Computed values

r2SCAN+rVV10 run on HgTaSeS [Pc] finished: conventional cell volume (8 atoms) = 182.2 Å³, volume per atom = 22.77 Å³
SevenNet-0 (machine-learned potential) run on B4Al3NP6 [R3m] finished: cell volume V (hexagonal axes) = 579.2 Å³, number of formula units Z = 3
optPBE-vdW run on CdSe [P6222] finished: unit cell volume (Z = 3) = 161.0 Å³, volume per atom = 26.83 Å³
GGA-PBEsol run on UPdSb2 [P4/nmm, no. 129] finished: cell volume = 174.7 Å³, number of atoms in the cell = 8
r²SCAN run on MgCd3Se3Te [P3m1, no. 156] finished: unit-cell volume = 238.0 Å³, number of formula units Z = 1
r²SCAN run on Ba2AsCl [P4/mmm] finished: volume of the conventional unit cell = 143.9 Å³, number of atoms in the cell = 4
PBE+U run on wakefieldite (YVO4) finished: unit cell volume = 326.6 Å³, number of atoms in the cell = 24
GGA-PBEsol run on Zr4Co4BiSb3 [P-43m, no. 215] finished: unit cell volume = 221.7 Å³, number of atoms in the cell = 12
r²SCAN run on SrAg2In3 [C2/m, no. 12] finished: cell volume = 902.9 Å³, number of formula units Z = 6
MACE-MPA-0+D3(BJ) (machine-learned potential) run on InAl3P2As2 [R3m, no. 160] finished: volume of the conventional unit cell (hexagonal axes) = 543.5 Å³, number of formula units Z = 3
r²SCAN run on Sr2IrO3 [Immm, no. 71] finished: unit cell volume = 181.7 Å³, number of formula units Z = 2
GFN1-xTB (tight binding) run on Ge9Sn [R3m, no. 160] finished: unit cell volume (hexagonal axes, 30 atoms) = 752.5 Å³, volume per atom = 25.08 Å³
AM05 run on CrV2ZnN [P4/mmm] finished: conventional cell volume = 56.82 Å³, number of atoms in the cell = 5, volume per atom = 11.36 Å³
r2SCAN+rVV10 run on K3NbWO7 [Cmc2_1, no. 36] finished: unit cell volume (48 atoms) = 671.5 Å³
r²SCAN run on Al2CS [I-42d, no. 122] finished: unit-cell volume = 242.9 Å³, number of formula units Z = 4
GGA-PBEsol run on Na5HClF3 [Cm, no. 8] finished: cell volume (20 atoms) = 296.1 Å³, volume per atom = 14.81 Å³